Computed values

At the MACE-MPA-0 (machine-learned potential) level, AlCTi2 MAX phase (#194) shows an atomic volume of 13.8 Å³ per atom.

According to HSE06, BiAs (bismuth arsenide) (#160) has a calculated band gap of 0.00 eV.